DFT results

BEEF-vdW gives HfZrTiSnS8 in P2/m a unit cell volume of 287.8 Å³ and a number of formula units Z of 1.
DFT (r2SCAN) predicts that Cd4ZnHgTe6 in P1 has a conventional cell volume of 409.0 Å³ and a number of formula units Z of 1.
DFT (r2SCAN) gives YZr2V3N3 in Pmm2 a unit cell volume of 486.0 Å³ and a number of formula units Z of 4.
DFT (r2SCAN) predicts that Ca2AgZn4Si3 in P-4m2 has a conventional cell volume (10 atoms) of 181.8 Å³ and a volume per atom of 18.18 Å³.
BEEF-vdW gives stannite Cu2CoSnS4 a volume of the unit cell of 323.7 Å³ and a number of formula units Z of 2.
SevenNet-l3i5 (machine-learned potential) gives KNaMg2Sn4O10F2 in C2/m a unit cell volume (40 atoms) of 661.0 Å³.
DFT (r2SCAN) predicts that Ca3NdO4 in R-3m has a volume of the unit cell (hexagonal axes, 24 atoms) of 343.4 Å³ and a volume per atom of 14.31 Å³.
DFT-PBEsol gives Rb3Sc3Te4Se2 in C2/m a cell volume V of 739.1 Å³, a number of atoms in the cell of 24 and a volume per atom of 30.80 Å³.